Simulation summary

GGA-PBEsol gives ZrVC in R3m (on the lattice of ZrTiC) an in-plane ρλ product of 11.40 10⁻¹⁶ Ω m² and a product of resistivity and electron mean free path along the c direction of 9.481 10⁻¹⁶ Ω m².